* La2Pd4InAl (P-3m1), Cd substituting for In, 1 in 4: r2SCAN density of states within about 0.4 eV of the Fermi energy 0.501 states/eV per atom
* FeNi12Pt3 (P4/mmm), under 2 GPa: r2SCAN density of states within about 0.4 eV of the Fermi energy 1.015 states/eV per atom, electron spin polarization in an energy window around E_F -68.23 %, highest spin moment of any atom 3.126 μB
* AlAuCu (Ama2): HISS (remark: doubtful) density of states within about 0.4 eV of the Fermi energy 0.202 states/eV per atom
* IrNb2Pt5 (I4/mmm): HISS density of states within about 0.4 eV of the Fermi energy 0.651 states/eV per atom, highest Γ-point phonon frequency of the simulation cell 183.9 1/cm, ΔH_mix relative to NbIr3 (Pm-3m) and NbPt3 (Pm-3m) -9.243 meV/atom
* As2NiPdY2 (Pmc2_1): r2SCAN density of states within about 0.4 eV of the Fermi energy 0.362 states/eV per atom
* Fe2P-type GePt2, Pd atom occupying a Pt lattice site (Pd_Pt) (10-fold site), x_Pd = 16.7%: HSE06 (remark: doubtful) density of states within about 0.4 eV of the Fermi energy 0.201 states/eV per atom
* AlCu5Mn (P4/mmm): HSE06 (remark: not the ground state) density of states within about 0.4 eV of the Fermi energy 0.283 states/eV per atom, highest spin moment of any atom 4.404 μB
* Al2Au7Cu (I4/mmm): vdW-DF-cx density of states within about 0.4 eV of the Fermi energy 0.308 states/eV per atom
* C2N5Nb6W (P1): BEEF-vdW density of states within about 0.4 eV of the Fermi energy 0.314 states/eV per atom
* FeSi4 (Fmmm): LDA density of states within about 0.4 eV of the Fermi energy 0.362 states/eV per atom
* CuNbPtRh (I-4m2), Pd atom occupying a Rh lattice site (Pd_Rh), 1 of 8 replaced: PBEsol density of states within about 0.4 eV of the Fermi energy 0.425 states/eV per atom
* AuNb6Rh (Pm-3), Hf atom occupying a Nb lattice site (Hf_Nb), 1 of 24 replaced: OFR2 density of states within about 0.4 eV of the Fermi energy 0.981 states/eV per atom